KLi₂CuO₂ (I4/mmm) was studied in r2SCAN, where its average volume per atom equals 12.8 A^3/atom.
An indium substitutional on calcium in cotunnite-type CaH₂ (Pnma) was studied in r2SCAN with HSE06 band edges (remark: further charges may be stable), where its emission linewidth at 300 K for hole capture by the -1 charge state equals 0.69 eV.
Ba₂Zn₂AsPO (Cm) was studied in r2SCAN, where its ⟨ε∞⟩ equals 8.00, its ⟨ε_static⟩ equals 22.1, its average polar optical phonon energy ħω_po equals 32 meV and its mean phonon frequency equals 20 meV.
Within r2SCAN and HSE06, Ca₂CuO₂Cl₂ (I4/mmm) is found to have a maximum polar LO phonon wavenumber of 684 cm^-1.
RuSbP (Pmn2₁) was studied in rSCAN, where its average volume per atom equals 17.9 A^3/atom.
Within r2SCAN+U, Ni₂FePdO₆ (R3) is found to have a normalized volume derivative of the magnetic moment, (V/M)(dM/dV) of 0.48 and a bulk modulus of elasticity of 197 GPa.
Within r2SCAN, Ti₄ZnSbN₂ (P6̄m2) is found to have a plasma frequency of 3.33 eV, a √⟨v_F²⟩ of 2.91 ×10⁵ m/s, a product of electrical resistivity ρ and carrier mean free path λ of 15.3 ×10⁻¹⁶ Ω m², an ωp,min of 1.81 eV, a maximum Drude plasma frequency of 3.88 eV and a resistivity–mean free path product along the best axis of 11.4 ×10⁻¹⁶ Ω m².
Conduction electrons in Sr₅Nb₄O₁₅ (P3̄m1) was studied in r2SCAN with spin–orbit coupling, where its max. power factor/τ (T = 300 K) equals 18 ×10¹⁰ W/(m K² s), its max. power factor/τ (T = 600 K) equals 38 ×10¹⁰ W/(m K² s) and its max. power factor/τ (T = 900 K) equals 51 ×10¹⁰ W/(m K² s).